| Formula | Space group | Theory | Result |
|---|---|---|---|
| Co3Ni | R-3m | r²SCAN | average QTAIM atomic volume of Co 10.7 Å3; average QTAIM atomic volume of Ni 10.8 Å3 |
| SrCuBi2 | I4/mmm | r2SCAN+rVV10 | average QTAIM atomic volume of Sr 19.8 Å3; average QTAIM atomic volume of Cu 16.9 Å3; average QTAIM atomic volume of Bi 36.8 Å3 |